Computed values

Y2CoRhAl (space group Imm2, orthorhombic) by r²SCAN => ΔE_hull 38 meV atom⁻¹, cohesive energy per atom 4.99 eV/atom, N(E_F) 0.53 per eV per atom, bare Sommerfeld coefficient 6.25 mJ/(mol K²), density 6.27 g cm⁻³
MgPd6Au8 (space group R-3, rhombohedral) by r²SCAN => ΔE_hull 92 meV atom⁻¹, cohesive energy per atom 3.72 eV/atom, N(E_F) 0.28 per eV per atom, bare Sommerfeld coefficient 10.1 mJ/(mol K²), density 14.82 g cm⁻³, energy of formation including the spin-orbit interaction -0.141 eV/atom
Y2CuAu3Ge4 (space group P-4m2, tetragonal) by r²SCAN => ΔE_hull 71 meV atom⁻¹, cohesive energy per atom 4.29 eV/atom, N(E_F) 0.31 per eV per atom, bare Sommerfeld coefficient 7.4 mJ/(mol K²), density 9.69 g cm⁻³, energy of formation including the spin-orbit interaction -0.522 eV/atom
Mg5Au4Zn2 (space group C2/m, monoclinic) by r²SCAN => ΔE_hull 89 meV atom⁻¹, cohesive energy per atom 2.69 eV/atom, N(E_F) 0.23 per eV per atom, bare Sommerfeld coefficient 5.9 mJ/(mol K²), density 9.00 g cm⁻³, energy of formation including the spin-orbit interaction -0.412 eV/atom
rock-salt lead telluride (PbTe) (space group Fm-3m, cubic) by r²SCAN+rVV10 => static bulk modulus 45 GPa, bulk modulus of elasticity at 0 K 44 GPa, bulk modulus of elasticity at 300 K 42 GPa, heat capacity C_p at 300 K 51.4 J/(mol K), specific heat (300 K) 0.153 J g⁻¹ K⁻¹; vs observed: bulk modulus = 42.6 GPa (single crystal, 200 K, from single-crystal elastic constants), heat capacity = 50.5 J/(mol K) (298 K)
AlB2N2P (space group I-4m2, tetragonal) by r²SCAN => lowest zone-center optical phonon frequency (negative if imaginary) 284.2 cm⁻¹, orientation-averaged linear thermal expansion coefficient α_L(300 K) 4.633 ppm/K, basal-plane linear expansion coefficient α_⊥ at 300 K 6.140 ppm/K, CTE ∥ c at 300 K 1.619 ppm/K, macroscopic Grüneisen parameter at 300 K 1.220, isobaric heat capacity at 300 K 85.26 J/(mol K)
UFe3B2 (space group P6/mmm, hexagonal) by r²SCAN => constant-volume heat capacity at 50 K 25.8 J/(mol K), constant-volume heat capacity at 100 K 60.0 J/(mol K), constant-volume heat capacity at 200 K 100.8 J/(mol K), constant-volume heat capacity at 298 K 121.8 J/(mol K), constant-volume heat capacity at 600 K 141.0 J/(mol K), constant-volume heat capacity at 1000 K 146.4 J/(mol K)
TlMn3S5 (space group P-1, triclinic) by r²SCAN => ΔE_hull 0.0 meV atom⁻¹, cohesive energy per atom 3.79 eV/atom, N(E_F) 0.12 per eV per atom, bare Sommerfeld coefficient 2.61 mJ/(mol K²), density 4.89 g cm⁻³, energy of formation including the spin-orbit interaction -0.823 eV/atom